DFT results

Within GGA-PBEsol, rhombohedral CaCN2 (space group R-3m) is found to have a conventional cell volume (hexagonal axes, 12 atoms) of 170.8 Å³ and a volume per atom of 14.24 Å³.
Within BEEF-vdW, monoclinic Ta2CSe2 (space group C2/m) is found to have a conventional cell volume (Z = 2) of 185.5 Å³.
tetragonal Cs4SnS4 (space group P42/nmc) was studied in r²SCAN+rVV10, where its conventional cell volume (18 atoms) equals 682.2 Å³.
Within GGA-PBEsol, monoclinic Bi4In8Ga4O21 (space group Cm) is found to have a conventional cell volume of 1046 Å³, a number of formula units Z of 2 and a volume per atom of 14.14 Å³.
Within LDA, tetragonal YNpH4 (space group P4/mmm) is found to have a conventional cell volume of 67.13 Å³ and a number of formula units Z of 1.
IrZnSn (space group F-43m) was studied in r²SCAN, where its conventional cell volume equals 228.0 Å³ and its number of formula units Z equals 4.
trigonal CuBSe2 (space group P3m1) was studied in LDA, where its conventional cell volume equals 66.59 Å³ and its number of atoms in the cell equals 4.
Within r²SCAN, tetragonal ZrAu2Ga (space group I4/mmm) is found to have a conventional cell volume of 145.4 Å³ and a number of atoms in the cell of 8.
tetragonal ordered CdSe0.8Te0.2 (space group I4/mmm) was studied in r²SCAN, where its conventional cell volume (20 atoms) equals 481.2 Å³ and its volume per atom equals 24.06 Å³.
RbLaSe2 (space group R-3m) was studied in PET-OMat-S+D3(BJ) (machine-learned potential), where its conventional cell volume (hexagonal axes, Z = 3) equals 399.3 Å³.
orthorhombic Nb2IrCo5 (space group Amm2) was studied in HISS, where its conventional cell volume (16 atoms) equals 192.0 Å³.
Within r²SCAN, tetragonal Pr2Ni2Cd (space group P4/mbm) is found to have a conventional cell volume of 217.9 Å³ and a number of atoms in the cell of 10.
Within r²SCAN+U, monoclinic Na2MgMnO4 (space group P2/m) is found to have a conventional cell volume (Z = 1) of 80.80 Å³.
orthorhombic MgZn2O3 (space group Cmc21) was studied in GGA-PBE, where its conventional cell volume equals 295.6 Å³, its number of atoms in the cell equals 24 and its volume per atom equals 12.32 Å³.
Within GFN1-xTB (tight binding), monoclinic Ti3S5 (space group C2/c) is found to have a conventional cell volume (32 atoms) of 573.4 Å³.
rhombohedral Ru3Pb2Se2 (space group R-3m) was studied in MACE-MPA-0 (machine-learned potential), where its conventional cell volume (hexagonal axes, 21 atoms) equals 427.9 Å³.